DFT results

With r2SCAN+rVV10, we obtain for Na2MgBr4 (space group No. 65) an effective electron mass in the c direction of 0.32 m_0, a me* along b of 0.35 m_0 and an effective electron mass in the a direction of 0.37 m_0.